Simulation summary

tetragonal Ba3GaO5 [I4/mcm, #140]
functional: a search for surface states (r2SCAN, from the crystal's gap and with no slab)
remark: with no slab calculated
theoretical surface electronic gap from a semilocal exchange-correlation functional: 0.00 eV